DFT results

monoclinic Na3Cd2TaO6 [C2/m]
functional: HSE
theoretical VBM–CBM gap: 3.83 eV

orthorhombic PuI3Br [Imma]
functional: r²SCAN+rVV10
electron occupation of the 6d subshell per plutonium atom: 2.3
electron occupation of the 5f subshell per plutonium atom: 5.1
centre of gravity of the occupied Pu 5f states with respect to the top of the valence band: -1.43 eV
electron occupation of the 5p subshell per iodine atom: 5.1
centre of gravity of the occupied I 5p states with respect to the top of the valence band: -1.51 eV
electron occupation of the 4p subshell per bromine atom: 5.2